| compound | space group | case | functional | remark | result |
|---|---|---|---|---|---|
| intermetallic ScNi₅In₇ | Imm2 | - | r2SCAN meta-GGA | - | scandium electric field gradient (Vzz) 1.16 ×10²¹ V/m²; Sc quadrupolar asymmetry parameter ηQ 0.15; abs(CQ) for Sc 6.17 MHz; highest Sc NQR frequency 1.32 MHz |
| CoNi2Pd | P4/mmm | - | r2SCAN meta-GGA | - | interband ε2 at 0.5 eV 92; interband ε2 at 0.75 eV 69; interband ε2 at 1 eV 51; interband ε2 at 1.25 eV 37; interband ε2 at 1.5 eV 30; interband ε2 at 2 eV 17 |
| In3Al2SbAs4 | Cm | - | MACE-MPA-0+D3(BJ) (machine-learned potential) | - | K0 62 GPa |
| yttrium silver silicide (Y₂AgSi) | Fm3̄m | - | HSE12s | - | D(E) averaged from about 0.2 eV below to about 0.2 eV above EF 0.562 states/eV per atom; mean Fermi velocity ⟨vF⟩ 4.035 10⁵ m/s |
| 4Ha-tantalum diselenide | - | P substitutional on Se (site 1 of 4), 1 of 24 replaced | PET-OMAD-S (machine-learned potential) | doubtful: it includes the strain energy of another functional's geometry | substitution energy E_sub 1.34 eV |
| Na₂Ge₂S₅ | Cmcm | - | r2SCAN meta-GGA | - | Pugh ratio (K/G) 2.76; longitudinal sound velocity vL 3.36 km/s; shear-wave speed cs 1.66 km/s; Debye sound velocity vD 1.86 km/s; Debye temperature 191 K; theoretical minimum κL 0.44 W/(m K) |
| barium copper fluoride (BaCu₂F₇) | C2/c | - | r2SCAN meta-GGA | - | magnetization M 0.00 μ_B/atom |
| HgPb₂O₂F₂ | C2/m | - | r2SCAN meta-GGA | - | me* 0.71 mₑ |
| Na2MgIn7 | P-4m2 | (111) surface | r2SCAN meta-GGA | perhaps lowered by a distortion | γ_surf 0.54 J/m^2 |
| Ba₆Ge₁₄Si₉TeO₅₄ | P3 | - | r2SCAN meta-GGA | - | E_form -2.42 eV per atom |
| NiCo3(PO4)4 | Pm | - | r2SCAN+U | - | E_form -1.87 eV per atom |
| intermetallic CaLa₂Ir | R3̄m | - | r2SCAN meta-GGA | - | calcium electric field gradient (Vzz) 0.17 ×10²¹ V/m²; Ca quadrupolar asymmetry parameter ηQ 0.00; abs(CQ) for Ca 0.169 MHz; highest Ca NQR frequency 0.036 MHz |
| barium strontium cadmium arsenide (BaSrCdAs₂) | Cmc2₁ | - | r2SCAN+D3(BJ)-ATM | - | volume per atom 30.1 Å³/atom |
| Nb₃Au₂ in contact with CdZnTe₂(001) | - | - | r2SCAN meta-GGA | - | energy per unit interface area 0.89 J/m^2 |
| rutile tin dioxide | - | native O interstitial | HSE06 hybrid DFT | - | E(2+/+) - E_VBM 0.48 eV; E_CBM - E(2+/+) 2.36 eV; E(+/0) - E_VBM 0.53 eV; E_CBM - E(+/0) 2.31 eV |
| lead copper fluoride (PbCu₂F₆) | C2/m | - | r2SCAN+U | - | E_hull 26 meV atom⁻¹; ρ 5.71 g cm⁻³; formation energy per atom including spin-orbit coupling -2.049 eV per atom |